Within SCAN, monoclinic Li2ZrO3 in C2/c is found to have a volume of the unit cell of 241.9 Å³ and a number of formula units Z of 4.
Within LAK, NiWO4 in P2/c is found to have a cell volume V (Z = 2) of 131.0 Å³ and a volume per atom of 10.92 Å³.
Within PBEsol, Ge4P5N3 in R3 is found to have a conventional cell volume (hexagonal axes, Z = 3) of 500.4 Å³.
LaYSeP in R3m was studied in HSE12s, where its unit cell volume (hexagonal axes) equals 305.9 Å³, its number of atoms in the cell equals 12 and its volume per atom equals 25.49 Å³.
Within GFN1-xTB (tight binding), B5N3As2 in Imm2 is found to have a volume of the unit cell (20 atoms) of 171.8 Å³.
NbMo in Cmmm was studied in vdW-DF3-opt2, where its unit cell volume (Z = 2) equals 65.93 Å³.
Within r²SCAN, NaTlBeF4 in I-4 is found to have a volume of the conventional unit cell of 228.9 Å³ and a number of atoms in the cell of 14.
Within r²SCAN, Tl2HgSnS4 in I-42m is found to have a volume of the unit cell of 422.1 Å³ and a number of formula units Z of 2.
Within rVV10, C4H5BrIN3 in P-1 is found to have a cell volume V (28 atoms) of 384.5 Å³ and a volume per atom of 13.73 Å³.
NiPdO2 in I4_122 was studied in r²SCAN, where its cell volume equals 177.4 Å³, its number of atoms in the cell equals 16 and its volume per atom equals 11.09 Å³.
Within PET-OMAD-S (machine-learned potential), Ga4AlSb5 in Imm2 is found to have a unit-cell volume of 572.8 Å³ and a number of atoms in the cell of 20.
Within MACE-MPA-0 (machine-learned potential), CdZnGe2O6 in R3 is found to have a conventional cell volume (hexagonal axes) of 334.2 Å³ and a number of atoms in the cell of 30.
CeMnFeB6 in Pbam was studied in r²SCAN, where its cell volume V equals 339.8 Å³, its number of formula units Z equals 4 and its volume per atom equals 9.440 Å³.
AlB2-type YB2 in P6/mmm was studied in PET-MAD-S 1.6 (machine-learned potential), where its cell volume V equals 36.72 Å³ and its number of atoms in the cell equals 3.
Within r²SCAN+rVV10, Pt3Te22 in Cm is found to have a volume of the conventional unit cell of 1507 Å³ and a number of atoms in the cell of 50.
Within PET-OMat-S+D3(BJ) (machine-learned potential), In3PSb2 in P3m1 is found to have a unit cell volume of 381.4 Å³ and a number of atoms in the cell of 12.
Within r²SCAN, B19 TiAu in Pmma is found to have a unit cell volume (Z = 2) of 67.44 Å³.
Within r²SCAN, YCuS2 in P2_12_12_1 is found to have a unit cell volume (16 atoms) of 320.3 Å³.
Within rSCAN, VTaC2 in R-3m is found to have a unit cell volume (hexagonal axes, Z = 3) of 120.9 Å³ and a volume per atom of 10.07 Å³.
Within PET-OMat-S (machine-learned potential), simple cubic As is found to have a conventional cell volume (1 atom) of 20.38 Å³.
Ba2TcH7 in Cm was studied in MS-B86bl, where its cell volume V equals 291.4 Å³ and its number of formula units Z equals 2.
MgCdPt4Ga2 in Cmmm was studied in rev-vdW-DF2, where its unit cell volume (16 atoms) equals 250.0 Å³ and its volume per atom equals 15.63 Å³.
Within r²SCAN+D4, GaTeI in Pnma is found to have a unit cell volume of 425.0 Å³ and a number of atoms in the cell of 12.
MnCoPt6 in P4mm was studied in MACE-MPA-0 (machine-learned potential), where its volume of the conventional unit cell equals 119.8 Å³, its number of formula units Z equals 1 and its volume per atom equals 14.98 Å³.
Sr7CaZr8(BO3)16 in R-3 was studied in r²SCAN0, where its volume of the conventional unit cell (hexagonal axes) equals 2878 Å³ and its number of atoms in the cell equals 240.
Within LDA, BeO in P4_2/mnm is found to have a unit-cell volume (Z = 4) of 56.38 Å³.
layered LiMoO2 in R-3m was studied in r²SCAN+rVV10, where its unit cell volume (hexagonal axes, 12 atoms) equals 105.6 Å³ and its volume per atom equals 8.800 Å³.
Na2OH6F6 in P2_1/c was studied in HSE06+D3, where its unit-cell volume (60 atoms) equals 616.8 Å³.
Within r²SCAN, MgSnP in P4/nmm is found to have a conventional cell volume (Z = 2) of 158.5 Å³.
Within PBE, Sn2SiGeO8 in P1 is found to have a volume of the conventional unit cell of 225.4 Å³ and a number of atoms in the cell of 12.
Within PET-OMAD-S (machine-learned potential), zinc-blende GaSb in F-43m is found to have a cell volume of 228.1 Å³ and a number of atoms in the cell of 8.
Within r²SCAN+rVV10, (NH4)2Cu2P6O18·8H2O in P-1 is found to have a unit cell volume (Z = 1) of 543.6 Å³.